DFT results

Co10InRh3Ni2 [Pm] by HSE06 (remark: doubtful: it includes the strain energy of another functional's geometry) → energy of mixing from Co5In2Ni and Co5Rh2Ni in the R3m structure -73.60 meV/atom